First-principles data

## SrMg2MoN4 (Pmn2_1, #31)
r2SCAN results
S_vib at 50 K: 9.6 J/(mol K)
S_vib at 100 K: 35.2 J/(mol K)
S_vib at 200 K: 94.4 J/(mol K)
S_vib at 298 K: 147.2 J/(mol K)
S_vib at 600 K: 264.8 J/(mol K)
S_vib at 1000 K: 360.8 J/(mol K)

## BaRhSn (P2_1/c, #14)
ab initio molecular dynamics (r2SCAN, at a learned potential's melting point) results
latent heat of fusion (AIMD): 57.9 kJ/mol
volume change on melting: 2.7 %
volume of the solid at the calculated melting point from ab initio molecular dynamics: 30.65 Å³ per atom
density ρ in the molten state at the predicted melting temperature (ab initio MD): 6.31 g/cm3
mean self-diffusion coefficient D of the liquid at the calculated melting temperature from ab initio molecular dynamics: 0.6 10⁻⁵ cm²/s
electronic DOS at E_F of the melt from ab initio molecular dynamics at the calculated melting temperature: 0.64 per eV and atom

## Al3As2N (Cmc2_1, #36)
r2SCAN results
mean linear expansion coefficient α at room temperature: 3.972 ppm/°C
Grüneisen coefficient at a temperature of 300 K: 0.669
heat capacity at constant pressure (300 K): 120.84 J/(mol K)
entropy at 298.15 K: 126.66 J/(mol K)

## Ti2Pt2Cu (P4/mbm, #127)
r2SCAN results
E_above_hull: 145 meV/atom
crystal binding energy relative to isolated atoms: 5.59 eV atom⁻¹
DOS at the Fermi level: 0.62 per eV per atom
bare electronic specific heat coefficient γ: 7.35 mJ/(mol K²)
mass density: 11.48 g/cm3
formation energy E_f calculated with spin–orbit coupling (SOC): -0.663 eV atom⁻¹

## CaAu4Sb (F-43m, #216)
r2SCAN results
E_above_hull: 64 meV/atom
crystal binding energy relative to isolated atoms: 3.45 eV atom⁻¹
DOS at the Fermi level: 0.40 per eV per atom
bare electronic specific heat coefficient γ: 5.70 mJ/(mol K²)
mass density: 12.59 g/cm3
formation energy E_f calculated with spin–orbit coupling (SOC): -0.403 eV atom⁻¹

## Ba5Re3O15Cl (P6_3cm, #185)
r2SCAN results
heat capacity C_v at 50 K: 151 J/(mol K)
heat capacity C_v at 100 K: 271 J/(mol K)
heat capacity C_v at 200 K: 398 J/(mol K)
heat capacity C_v at 298 K: 468 J/(mol K)
heat capacity C_v at 600 K: 554 J/(mol K)
heat capacity C_v at 1000 K: 581 J/(mol K)

## Rh3Zn5 (Cmmm)
r2SCAN results
E_above_hull: 3 meV/atom
crystal binding energy relative to isolated atoms: 3.39 eV atom⁻¹
DOS at the Fermi level: 0.25 per eV per atom
bare electronic specific heat coefficient γ: 4.72 mJ/(mol K²)
mass density: 9.86 g/cm3

## Ca2FeReO6 (P21/c)
r2SCAN results
E_above_hull: 0.0 meV/atom
crystal binding energy relative to isolated atoms: 5.77 eV atom⁻¹
DOS at the Fermi level: 0.34 per eV per atom
bare electronic specific heat coefficient γ: 8.1 mJ/(mol K²)
mass density: 6.09 g/cm3
formation energy E_f calculated with spin–orbit coupling (SOC): -2.419 eV atom⁻¹

## melt-quenched amorphous Al2O3–La2O3 (85 mol% Al2O3, 15 mol% La2O3)
r2SCAN+rVV10 results
remark: a learned potential made the glass
S_vib at room temperature: 1.83 k_B per atom
zero-point vibrational energy (ZPVE): 85.2 meV/atom

## dimolybdenum boride (Mo2B) (Cmcm, #63), spin-orbit: if heavy
r2SCAN with the coupling to phonons results
Sommerfeld constant from r2SCAN with any spin-orbit coupling correction included: 3.67 mJ/(mol K²)
measured: Mo2B (I4/mcm): Sommerfeld coefficient = 8.52 mJ/(mol K²)

## Sr2AuZn7 (P-4m2, #115)
r2SCAN results
E_above_hull: 55 meV/atom
crystal binding energy relative to isolated atoms: 2.04 eV atom⁻¹
DOS at the Fermi level: 0.51 per eV per atom
bare electronic specific heat coefficient γ: 12.1 mJ/(mol K²)
mass density: 6.78 g/cm3
formation energy E_f calculated with spin–orbit coupling (SOC): -0.308 eV atom⁻¹

## RuCo4Si5 (Cmmm, #65)
PBEsol+DMFT results
Sommerfeld coefficient: 35.63 mJ/(mol K²)

## CaRh5As2 (Immm)
r2SCAN results
E_above_hull: 65 meV/atom
crystal binding energy relative to isolated atoms: 4.94 eV atom⁻¹
DOS at the Fermi level: 0.57 per eV per atom
bare electronic specific heat coefficient γ: 10.72 mJ/(mol K²)
mass density: 8.95 g/cm3

## YHfAg4 (P4/mmm)
r2SCAN results
E_above_hull: 66 meV/atom
crystal binding energy relative to isolated atoms: 3.81 eV atom⁻¹
DOS at the Fermi level: 0.30 per eV per atom
bare electronic specific heat coefficient γ: 4.26 mJ/(mol K²)
mass density: 9.81 g/cm3
formation energy E_f calculated with spin–orbit coupling (SOC): -0.147 eV atom⁻¹

## Nb2Fe3Pt4 (C2/m)
r2SCAN results
E_above_hull: 72 meV/atom
crystal binding energy relative to isolated atoms: 5.96 eV atom⁻¹
DOS at the Fermi level: 0.60 per eV per atom
bare electronic specific heat coefficient γ: 12.60 mJ/(mol K²)
mass density: 14.17 g/cm3
formation energy E_f calculated with spin–orbit coupling (SOC): -0.442 eV atom⁻¹

## HfNbFe2 (P4/mmm, #123)
r2SCAN results
E_above_hull: 156 meV/atom
crystal binding energy relative to isolated atoms: 5.57 eV atom⁻¹
DOS at the Fermi level: 0.68 per eV per atom
bare electronic specific heat coefficient γ: 6.40 mJ/(mol K²)
mass density: 10.58 g/cm3
formation energy E_f calculated with spin–orbit coupling (SOC): -0.043 eV atom⁻¹

## YPtZnGe2 (I-4m2, #119)
r2SCAN results
E_above_hull: 49 meV/atom
crystal binding energy relative to isolated atoms: 4.53 eV atom⁻¹
DOS at the Fermi level: 0.20 per eV per atom
bare electronic specific heat coefficient γ: 2.35 mJ/(mol K²)
mass density: 9.14 g/cm3
formation energy E_f calculated with spin–orbit coupling (SOC): -0.707 eV atom⁻¹

## Hf2NbSb (P4/mmm, #123)
PBEsol+DMFT results
Sommerfeld coefficient: 5.952 mJ/(mol K²)

## amorphous In16As7Se77
r2SCAN+rVV10 results
remark: a learned potential made the glass
S_vib at room temperature: 5.20 k_B per atom
zero-point vibrational energy (ZPVE): 23.9 meV/atom

## CsCdAmTe3 (Cmcm, #63)
r2SCAN+rVV10 results
E_above_hull: 2 meV/atom
crystal binding energy relative to isolated atoms: 3.20 eV atom⁻¹
DOS at the Fermi level: 0.43 per eV per atom
bare electronic specific heat coefficient γ: 6.12 mJ/(mol K²)
mass density: 6.37 g/cm3
formation energy E_f calculated with spin–orbit coupling (SOC): -1.173 eV atom⁻¹

## Mn6GaGe (P-6m2, #187)
r2SCAN results
E_above_hull: 31 meV/atom
crystal binding energy relative to isolated atoms: 3.39 eV atom⁻¹
DOS at the Fermi level: 0.63 per eV per atom
bare electronic specific heat coefficient γ: 11.92 mJ/(mol K²)
mass density: 7.09 g/cm3

## Co3PtNi2, (100) slab, ca. 11 Å thick, in the ordered crystal's own setting, outermost Ni sites occupied by Cu
PBEsol+DMFT results
Sommerfeld coefficient: 113.58 mJ/(mol K²)

## FeRh3Ga2 (P4/mmm)
r2SCAN results
E_above_hull: 27 meV/atom
crystal binding energy relative to isolated atoms: 5.03 eV atom⁻¹
DOS at the Fermi level: 0.37 per eV per atom
bare electronic specific heat coefficient γ: 5.16 mJ/(mol K²)
mass density: 10.37 g/cm3

## Y2RhPt (Fm-3m, #225)
r2SCAN results
E_above_hull: 43 meV/atom
crystal binding energy relative to isolated atoms: 5.91 eV atom⁻¹
DOS at the Fermi level: 0.43 per eV per atom
bare electronic specific heat coefficient γ: 4.08 mJ/(mol K²)
mass density: 9.63 g/cm3
formation energy E_f calculated with spin–orbit coupling (SOC): -1.051 eV atom⁻¹